C12H8F3N3O (space group P-1)
functional: HSE06
calculated band gap Eg: 3.71 eV

ordered LiSr0.5Ca0.5Bi (space group P-3m1), in the unit cell of Li2SrCaSb2
functional: PBE0
calculated band gap Eg: 1.43 eV

Mn2MoV3 (space group P4/mmm)
functional: r²SCAN
remark: may be wrong, to judge by measurements
AFM–PM transition temperature TN: 2060 K
T_MFA: 3190 K
Weiss temperature θW: -5140 K
magnon band width: 902 meV
highest magnon speed: 180 km/s

Ca2NiO4 (space group I4/mmm)
functional: r²SCAN
net magnetization: 0.012 T

NbTaMgBa3O9 (space group P3m1)
functional: r²SCAN
mean phonon frequency ⟨ω⟩ for Ba atoms: 110 1/cm
mean phonon frequency ⟨ω⟩ for Mg atoms: 304 1/cm
mean phonon frequency ⟨ω⟩ for Ta atoms: 181 1/cm
mean phonon frequency ⟨ω⟩ for Nb atoms: 257 1/cm
mean phonon frequency ⟨ω⟩ for O atoms: 399 1/cm

Hf7Cu4S16 (space group R3m)
functional: r²SCAN
calculated band gap Eg: 0.55 eV

C12H11ClN2O (space group P21)
functional: r2SCAN+rVV10
stiffness coefficient c46: 3.4 GPa

Ca3SiN3F (space group C2/c)
functional: r2SCAN shifted to the HSE06 gap
threshold energy for direct absorption of 1 per micrometer: 4.07 eV
calculated absorption onset relative to the band gap: 0.43 eV
threshold energy for direct absorption of 10 per micrometer: 4.50 eV
optical absorption coefficient for vertical transitions at a wavelength of 589 nm: 0.00 per μm
limiting efficiency of a 0.5-micrometre-thick solar cell based on the direct absorption spectrum: 0.0 %

Ga2Au2La (space group I4/mmm)
functional: r²SCAN
unscreened Drude plasma energy: 5.60 eV
smallest principal Drude plasma energy ħω_p: 5.28 eV
lowest plasmon energy: 12.19 eV
LSPR quality factor −ε′/ε″ (λ = 633 nm): 0.23
total solar absorptance of an opaque surface: 36 %
visible light transmittance of a 10 nm film: 30 %

Sn4Ge4SSe7 (space group Pm), neutral Sn vacancy (site 1 of 3), 32-atom cell
functional: rVV10
calculated largest energy gap near the Fermi level: 0.609 eV
calculated highest occupied to lowest unoccupied eigenvalue gap: 0.000 eV

MnBaGe (space group P4/nmm), at p = 1 GPa
functional: r²SCAN
remark: doubtful: it relaxed to a cell whose proportions differ from the given one's by over 8%
frequency of the lowest Γ-point optical mode (negative values denote imaginary frequencies): 63.41 1/cm

NbEuBa2O6 (space group C2/c)
functional: r²SCAN
magnetization M: 0.60 μB/atom